{"compound": "Mn3Pt5", "space_group": "Cmmm", "method": "r²SCAN", "partial DOS of Mn 3d states at E_F per eV and Mn atom": 0.15, "partial DOS of Pt 5d states at E_F per eV and Pt atom": 0.49}
{"compound": "BGa2N3", "space_group": "Imm2", "system": "external pressure of 10 GPa", "method": "HSE", "average electron effective mass [m₀]": 0.38}
{"compound": "CuS4V2", "space_group": "Imm2", "system": "external pressure of 5 GPa", "method": "r2SCAN+D3(BJ)-ATM", "average volume per atom [A^3/atom]": 16.8}
{"compound": "Ca2O6RhY", "space_group": "P2_1/c", "method": "r²SCAN", "average Bader charge of Ca [e]": 1.60, "average Bader charge of Y [e]": 2.18, "average Bader charge of Rh [e]": 1.85, "average Bader charge of O [e]": -1.21}
{"compound": "FNa5O16Si4Y4", "space_group": "I-4", "method": "r²SCAN", "root-mean-square displacement of sodium along the c axis at 298 K [Å]": 0.157, "rms thermal displacement of Na atoms normal to the c axis at 298 K [Å]": 0.107, "root-mean-square displacement of yttrium along the c axis at 298 K [Å]": 0.070, "rms thermal displacement of Y atoms normal to the c axis at 298 K [Å]": 0.065, "root-mean-square displacement of silicon along the c axis at 298 K [Å]": 0.061, "rms thermal displacement of Si atoms normal to the c axis at 298 K [Å]": 0.067}
{"compound": "YTi4N5", "space_group": "R-3m", "method": "r²SCAN", "density [g/cm³]": 5.64, "ΔE vs. competing phases [meV per atom]": 79, "atomisation energy per atom [eV atom⁻¹]": 6.55, "total DOS at the Fermi energy [per eV per atom]": 0.39}
{"compound": "Co2O9Sr3Ta", "space_group": "C2", "method": "r2SCAN+U and HSE06", "remark": "signs depend on the cell's orientation", "piezoelectric charge constant (d34) [pC/N]": 46.6, "piezoelectric charge constant (d36) [pC/N]": 44.3}
{"compound": "GaGe2Ru3", "space_group": "P6/mmm", "method": "GGA-PBEsol", "remark": "without LO-TO splitting", "maximum zone-center phonon frequency (no LO-TO splitting) [cm^-1]": 290}